DFT results

According to DFT (r2SCAN), rhombohedral TlBi2GaO6 (R3) has an electrons per atom (filled shells, O 2p) of 5.0 and a band centre from the valence band top (filled shells, O 2p) of -2.43 eV.

At the DFT (r2SCAN) level, tetragonal WRu3 (I4/mmm) shows a colour CIELAB (L*) of 86, a colour CIELAB (a*) of 0.00, a colour CIELAB (b*) of 6 and a colour CIELAB (C*) of 6.

At the r2SCAN with HSE06 band edges level, Pb(Bi) in triclinic Bi7Nb3O18 (P1) (1a (0.91, 0.71, 0.41), allowed μi giving the lowest defect ΔHf) shows a formation energy with Fermi level at valence band top (charge -1) of 1.84 eV.

At the DFT (r2SCAN) level, tetragonal HfZrN2O (I4mm) (+1.5% [110] uniaxial strain, lateral dimensions fixed) shows a mean distance to the nearest neighbour of 2.031 Å, a shortest distance from Hf to its first shell of neighbours of 1.942 Å and a longest distance from Hf to its first shell of neighbours of 2.150 Å.

At the r2SCAN+rVV10 level, Pnnm RuSb2(101) on I41/amd Mg2NF(001) shows a work of separation of 1.01 J/m², a shortest distance across of 2.24 Å and an interface dipole of 1.56 eV.

At the r2SCAN+rVV10 level, monoclinic CsAuCl4 (C2/c) shows a field gradient Vzz (Cs) of 3.54 ×10²¹ V/m², a field gradient's asymmetry (Cs) of 0.19, a quadrupole coupling size (Cs) of 0.293 MHz and a highest NQR line (Cs) of 0.063 MHz.

At the HSE06@PBE level, monoclinic Cd2HgZnS4 (Pm) (+1.5% (001) biaxial strain) shows a computed band gap of 1.7 eV.

According to r2SCAN shifted to the HSE06 gap, KGaH4 (Pnma) has an onset of direct absorption at 1 per μm of 6.42 eV, a computed onset above band gap of 0.18 eV, an onset of direct absorption at 10 per μm of 6.55 eV, a direct absorption at 589 nm of 0.00 per μm and an efficiency of an ideal solar cell 0.5 μm thick by direct absorption of 0.0 %.

According to r2SCAN+rVV10 with HSE06 band edges, Al(Zn) in orthorhombic BaZnSnS4 (Fdd2) (Wyckoff position 16b at (0.11, 0.12, 0.75), most favourable chemical potential limit for the defect) (remark: further charges may be stable) has a formation energy with Fermi level at valence band top (charge +1) of -1.52 eV.

At the r2SCAN+rVV10 level, monoclinic IrSiTe (P2_1/c) shows an energy of formation of -0.4 eV/atom.

According to r2SCAN+U, monoclinic Sr2Ca2MnFe3O12 (Pm) has a states at the Fermi level of 0.11 per eV per atom.

According to DFT (r2SCAN), monoclinic Ca2Cd3Cu2 (C2/m) has a lattice constant a of 10.25 Å, a lattice constant b of 4.359 Å, a lattice constant c of 7.487 Å, a density of 5.941 g/cm³, a mean distance to the nearest neighbour of 2.775 Å and a β of the conventional cell of 114.5 °.

At the DFT (r2SCAN) level, tetragonal Mg4PdGa (I422) shows an electrons per atom (filled shells, Pd 4d) of 9.6, a band centre from the Fermi level (filled shells, Pd 4d) of -3.62 eV, an electrons per atom (filled shells, Ga 4s) of 1.5, a band centre from the Fermi level (filled shells, Ga 4s) of -6.98 eV, an electrons per atom (filled shells, Ga 4p) of 3.5 and a band centre from the Fermi level (filled shells, Ga 4p) of -2.93 eV.

According to DFT (r2SCAN), monoclinic Ca4Pd3Ag2 (C2/m) has an energy of formation of -0.5 eV/atom.

According to DFT (r2SCAN), BaAu2Al4 (Pnma) has a states at Fermi level with spin-orbit coupling of 0.30 per eV per atom.

According to DFT (PBEsol), an isolated sheet of In2PbF4 has an ionization energy of 5.3 eV.